With r²SCAN, we obtain for La₂IrIn (space group Cmcm) an optical absorption per unit volume of a small spherical particle in water between 400 and 700 nm of 18 μm²/μm³ and an optical absorption per unit volume of a small spherical particle in water between 700 and 1350 nm of 6.9 μm²/μm³.
Calculations on Fe₂Ni₉Zn (space group P4/mmm) with r²SCAN yield an optical absorption per unit volume of a small spherical particle in water between 400 and 700 nm of 13 μm²/μm³ and an optical absorption per unit volume of a small spherical particle in water between 700 and 1350 nm of 3.5 μm²/μm³.
With r2SCAN+rVV10, we obtain for WMoTeSe2S (space group P3m1) an optical absorption per unit volume of a small spherical particle in water between 400 and 700 nm of 5.9 μm²/μm³ and an optical absorption per unit volume of a small spherical particle in water between 700 and 1350 nm of 0.71 μm²/μm³.
With r²SCAN, we obtain for Nb₄GaC₂As (space group P6̄m2) an optical absorption per unit volume of a small spherical particle in water between 400 and 700 nm of 12 μm²/μm³ and an optical absorption per unit volume of a small spherical particle in water between 700 and 1350 nm of 5.6 μm²/μm³.
Calculations on Sc₃Rh₂In₄ (space group P6̄) with r²SCAN yield an optical absorption per unit volume of a small spherical particle in water between 400 and 700 nm of 13 μm²/μm³ and an optical absorption per unit volume of a small spherical particle in water between 700 and 1350 nm of 4.6 μm²/μm³.
Calculations on Sc₂GaTe (space group Cmcm) with r²SCAN yield an optical absorption per unit volume of a small spherical particle in water between 400 and 700 nm of 17 μm²/μm³ and an optical absorption per unit volume of a small spherical particle in water between 700 and 1350 nm of 7.8 μm²/μm³.
With r²SCAN, we obtain for Mg₂WB₆ (space group P6/mmm) an optical absorption per unit volume of a small spherical particle in water between 400 and 700 nm of 11 μm²/μm³ and an optical absorption per unit volume of a small spherical particle in water between 700 and 1350 nm of 6.5 μm²/μm³.
Calculations on FeB (space group Cmcm) with r²SCAN yield an optical absorption per unit volume of a small spherical particle in water between 400 and 700 nm of 16 μm²/μm³ and an optical absorption per unit volume of a small spherical particle in water between 700 and 1350 nm of 6.7 μm²/μm³.
Calculations on CaRh2In (space group Fm-3m) with r²SCAN yield an optical absorption per unit volume of a small spherical particle in water between 400 and 700 nm of 19 μm²/μm³ and an optical absorption per unit volume of a small spherical particle in water between 700 and 1350 nm of 6.3 μm²/μm³.
With r²SCAN, we obtain for LaYIrZn (space group F4̄3m) an optical absorption per unit volume of a small spherical particle in water between 400 and 700 nm of 17 μm²/μm³ and an optical absorption per unit volume of a small spherical particle in water between 700 and 1350 nm of 7.7 μm²/μm³.
With r²SCAN, we obtain for Y2ScZrAs4 (space group P2/m) an optical absorption per unit volume of a small spherical particle in water between 400 and 700 nm of 12 μm²/μm³ and an optical absorption per unit volume of a small spherical particle in water between 700 and 1350 nm of 7.4 μm²/μm³.
Calculations on Sc2Zr3Zn2 (space group R3m) with r²SCAN yield an optical absorption per unit volume of a small spherical particle in water between 400 and 700 nm of 13 μm²/μm³ and an optical absorption per unit volume of a small spherical particle in water between 700 and 1350 nm of 4.0 μm²/μm³.
With r²SCAN, we obtain for ScMg₂Au₂ (space group Pmmn) an optical absorption per unit volume of a small spherical particle in water between 400 and 700 nm of 24 μm²/μm³ and an optical absorption per unit volume of a small spherical particle in water between 700 and 1350 nm of 5.1 μm²/μm³.
With r²SCAN, we obtain for NiAs-type IrSn (space group P63/mmc) an optical absorption per unit volume of a small spherical particle in water between 400 and 700 nm of 20 μm²/μm³ and an optical absorption per unit volume of a small spherical particle in water between 700 and 1350 nm of 6.6 μm²/μm³.
Calculations on ScCu4Ga2 (space group R-3m) with r²SCAN yield an optical absorption per unit volume of a small spherical particle in water between 400 and 700 nm of 26 μm²/μm³ and an optical absorption per unit volume of a small spherical particle in water between 700 and 1350 nm of 2.9 μm²/μm³.
Calculations on PrNi2Si2 (space group I4/mmm) with r²SCAN yield an optical absorption per unit volume of a small spherical particle in water between 400 and 700 nm of 20 μm²/μm³ and an optical absorption per unit volume of a small spherical particle in water between 700 and 1350 nm of 9.0 μm²/μm³.
With r²SCAN, we obtain for Nb2W3B2 (space group C2/m) an optical absorption per unit volume of a small spherical particle in water between 400 and 700 nm of 11 μm²/μm³ and an optical absorption per unit volume of a small spherical particle in water between 700 and 1350 nm of 3.8 μm²/μm³.
Calculations on Sr2Pd4Sn3As (space group P-4m2) with r²SCAN yield an optical absorption per unit volume of a small spherical particle in water between 400 and 700 nm of 35 μm²/μm³ and an optical absorption per unit volume of a small spherical particle in water between 700 and 1350 nm of 4.1 μm²/μm³.
Calculations on Li₂Ag₂Au₂InAl (space group P4̄m2) with r²SCAN yield an optical absorption per unit volume of a small spherical particle in water between 400 and 700 nm of 21 μm²/μm³ and an optical absorption per unit volume of a small spherical particle in water between 700 and 1350 nm of 1.5 μm²/μm³.
With r2SCAN+rVV10, we obtain for SrBi (space group P6₃/mmc) an optical absorption per unit volume of a small spherical particle in water between 400 and 700 nm of 24 μm²/μm³ and an optical absorption per unit volume of a small spherical particle in water between 700 and 1350 nm of 0.66 μm²/μm³.
With r²SCAN, we obtain for SrPtAgAl₅ (space group Imm2) an optical absorption per unit volume of a small spherical particle in water between 400 and 700 nm of 13 μm²/μm³ and an optical absorption per unit volume of a small spherical particle in water between 700 and 1350 nm of 5.5 μm²/μm³.
With r²SCAN, we obtain for ScPd₂Ag (space group P4/mmm) an optical absorption per unit volume of a small spherical particle in water between 400 and 700 nm of 10 μm²/μm³ and an optical absorption per unit volume of a small spherical particle in water between 700 and 1350 nm of 2.8 μm²/μm³.
Calculations on Sc₂ZrNbN₄ (space group P2/m) with r²SCAN yield an optical absorption per unit volume of a small spherical particle in water between 400 and 700 nm of 42 μm²/μm³ and an optical absorption per unit volume of a small spherical particle in water between 700 and 1350 nm of 4.5 μm²/μm³.
With r²SCAN, we obtain for CrB-type CaSi an optical absorption per unit volume of a small spherical particle in water between 400 and 700 nm of 10 μm²/μm³ and an optical absorption per unit volume of a small spherical particle in water between 700 and 1350 nm of 6.6 μm²/μm³.